Calculated properties

Compound; Space group; Method; Result
ZrPd₁₂Bi₃; P4/mmm, tetragonal; r²SCAN; "electrons per atom (filled shells, Zr 4d) 2.7; band centre from the Fermi level (filled shells, Zr 4d) -3.42 eV; electrons per atom (filled shells, Pd 4d) 9.3; band centre from the Fermi level (filled shells, Pd 4d) -3.04 eV; electrons per atom (filled shells, Bi 6s) 1.7; band centre from the Fermi level (filled shells, Bi 6s) -11.52 eV"
Y₄Ir₂Ga; R-3m, rhombohedral; r²SCAN; "electrons per atom (filled shells, Y 4d) 2.0; band centre from the Fermi level (filled shells, Y 4d) -2.23 eV; electrons per atom (filled shells, Ir 5d) 8.1; band centre from the Fermi level (filled shells, Ir 5d) -2.56 eV; electrons per atom (filled shells, Ga 4s) 1.2; band centre from the Fermi level (filled shells, Ga 4s) -6.35 eV"